{"compound": "CrNi6Sn", "space_group": "P4/mmm", "method": "DFT (r2SCAN)", "calculated density [g/cm3]": 9.25, "decomposition energy (negative if stable) [meV per atom]": 30, "E_coh per atom [eV per atom]": 4.37, "density of states at the Fermi energy [per eV per atom]": 0.80}